Tm2SrO4 in Pnma
functional: r2SCAN
shortest Tm–O bond length: 2.18 Å
shortest Sr–O bond length: 2.58 Å

Ga3IrCa2 in P6_3/mmc
functional: r2SCAN
shortest Ir–Ga bond length: 2.65 Å
shortest Ca–Ga bond length: 3.08 Å

Cs2SrGeBr6 in Fm-3m
functional: r2SCAN+rVV10
shortest Ge–Br bond length: 2.76 Å
shortest Sr–Br bond length: 2.96 Å
shortest Cs–Br bond length: 4.04 Å

TiU2Rb3Te6 in C2/m
functional: r2SCAN+rVV10
shortest Ti–Te bond length: 2.97 Å
shortest U–Te bond length: 3.12 Å
shortest Rb–Te bond length: 3.57 Å

tetragonal NiPr2O4 in I4/mmm
functional: r2SCAN+U
shortest Ni–O bond length: 1.92 Å
shortest Pr–O bond length: 2.34 Å

Ni5FeO10B2 in Pmc2_1
functional: r2SCAN+U
shortest B–O bond length: 1.37 Å
shortest Ni–O bond length: 1.93 Å
shortest Fe–O bond length: 1.95 Å

AuLi2As in Cmcm
functional: r2SCAN
shortest Au–As bond length: 2.51 Å
shortest Li–As bond length: 2.65 Å

YCaP7O20 in C2/c
functional: r2SCAN
shortest P–O bond length: 1.46 Å
shortest Y–O bond length: 2.23 Å
shortest Ca–O bond length: 2.29 Å

La2Ga3Ge in Fmmm
functional: r2SCAN
smallest gallium–gallium separation d_min: 2.44 Å
shortest Ga–Ge bond length: 2.47 Å
shortest La–Ge bond length: 3.31 Å

GaPt2Te3 in P-3m1
functional: r2SCAN+rVV10
shortest Pt–Ga bond length: 2.64 Å
shortest Pt–Te bond length: 2.64 Å

Nb2Se in P4/nmm
functional: r2SCAN+rVV10
shortest Nb–Se bond length: 2.66 Å

CoZn2F6 in C2/c
functional: r2SCAN+U
shortest Zn–F bond length: 1.95 Å
shortest Co–F bond length: 1.97 Å